First-principles data

| crystal | space group | functional | mean distance from the Ru site to its 4 nearest neighbours [Å] |
|---|---|---|---|
| ruthenium monosilicide (RuSi) | C2/m | GGA-PBEsol | 2.434 |